1. IrPt7 (space group Fm-3m): r²SCAN distance to the convex hull 45 meV/atom, cohesive energy (E_coh) 5.82 eV per atom, DOS at EF 1.80 per eV per atom, band-structure Sommerfeld coefficient γ_band 33.92 mJ/(mol K²), crystal density 21.35 g/cm^3, ΔEf with SOC 0.045 eV per atom